compound & space group & theory & elastic constant (C15) [GPa] \\
\hline
CaBi2SnO6 & R3 & r2SCAN & -15.7 \\